Simulation summary

NiS (P213) by r²SCAN => unit cell volume 975.4 Å³, number of atoms in the cell 64, volume per atom 15.24 Å³
KHSO5·H2O (C2/c) by r²SCAN+rVV10 => unit cell volume (88 atoms) 1007 Å³
Ta3WMo3 (R3m) by EAM (force field) => unit cell volume (hexagonal axes, 21 atoms) 348.8 Å³
BaAg4Al6 (P-6m2) by r²SCAN => unit cell volume (11 atoms) 212.9 Å³
SbGaO2S (P4mm) by MACE-MPA-0 (machine-learned potential) => unit cell volume (5 atoms) 79.28 Å³
In3Ag5 (Amm2) by PET-OMat-S (machine-learned potential) => unit cell volume (16 atoms) 318.2 Å³
Mg2Zn2SnSiO8 (C2/m) by GGA-PBEsol => unit cell volume 302.7 Å³, number of formula units Z 2
MnHPO3 (R-3) by r²SCAN+U => unit cell volume (hexagonal axes, 36 atoms) 433.1 Å³